At the HSE06 with r²SCAN's spin-orbit shift level, 1L-In2Se3-oct/1L-ZrNI (remark: unreliable, as it has next to no gap) shows a calculated E_g(ZrNI) of 1.17 eV and a calculated E_g(In2Se3-oct) of 1.50 eV.

At the HSE06 with r²SCAN's spin-orbit shift level, 1L-GeSe/1L-WS2 shows a calculated E_g(WS2) of 2.044 eV and a calculated E_g(GeSe) of 1.819 eV.

According to HSE06 with r²SCAN's spin-orbit shift, HfS3 on WSi2N4 has a calculated E_g(WSi2N4) of 2.730 eV and a calculated E_g(HfS3) of 1.937 eV.

At the HSE06 with r²SCAN's spin-orbit shift level, BiTeI on MoS2 shows a calculated E_g(MoS2) of 2.07 eV.

At the HSE06 with r²SCAN's spin-orbit shift level, 1L-PbO/1L-PtTeS (remark: unreliable, as it has next to no gap) shows a calculated E_g(PtTeS) of 1.23 eV and a calculated E_g(PbO) of 3.56 eV.